Sc16O15 (R-3m) / r2SCAN / convex hull distance ΔE_hull 86 meV atom⁻¹ / atomisation energy per atom 6.48 eV/atom / total DOS at the Fermi energy 0.48 per eV per atom / Sommerfeld constant without mass enhancement 34.7 mJ/(mol K²) / calculated density 4.52 g cm⁻³
La3Rh2Zn2Si4 (Immm) / r2SCAN / convex hull distance ΔE_hull 90 meV atom⁻¹ / atomisation energy per atom 4.84 eV/atom / total DOS at the Fermi energy 0.51 per eV per atom / Sommerfeld constant without mass enhancement 13.3 mJ/(mol K²) / calculated density 6.44 g cm⁻³